- Sr2AlSiP in P21/m: r2SCAN+rVV10 energy above the convex hull 78 meV atom⁻¹, E_coh per atom 3.98 eV per atom, crystal density 3.08 g/cm³
- C₁₂H₁₀CoN₄O₆V₂ in P1̄, No. 2: r2SCAN+rVV10 energy above the convex hull 183 meV atom⁻¹, E_coh per atom 5.34 eV per atom, crystal density 2.17 g/cm³